Computed values

CuSrSeF (P4/nmm)
functional: DFT (r2SCAN)
average on-site force constant of Sr: 103 N/m
average on-site force constant of Cu: 32 N/m
average on-site force constant of Se: 100 N/m
average on-site force constant of F: 78 N/m

ZrW2 (Fd-3m), (111) surface, ending in half a plane of W over Zr
functional: DFT (r2SCAN)
surface relaxation Δz of the outer W atoms (relative to the slab center, outward positive): -0.26 Å

CoMn5 (P-62m), under +1.5% shear between [0001] and [11-20]
functional: DFT (LDA)
density of states within about 0.2 eV of the Fermi energy: 1.219 states/eV per atom

MoInMnF6 (P-31c)
functional: r2SCAN+U
Mo 4d PDOS per atom integrated over occupied states: 3.9
VBM-referenced center of mass of the occupied Mo 4d partial DOS: -2.90 eV
F 2p PDOS per atom integrated over occupied states: 5.6
VBM-referenced center of mass of the occupied F 2p partial DOS: -4.90 eV

Zr2Ti2N3 (C2/m), (100) surface, ending in half a plane of N over Zr
functional: DFT (r2SCAN)
directionally averaged tensile surface stress: -0.2 N/m

AgAuCa2 (Fm-3m)
functional: vdW-DF2
mean atomic volume: 26 Å3/atom

cubic BN, V_N–C_B
functional: hybrid DFT (HSE06)
remark: C_B–v_N can rearrange into a lower defect
metastable acceptor ionization energy (0/−): 4.91 eV
metastable (0/−) thermodynamic transition level below the conduction band edge: 0.88 eV

Hg3SSe2 (P3m1), -0.8% uniaxial strain along [11-20]
functional: DFT (r2SCAN)
mean transverse strain ε_trans: 0.307 %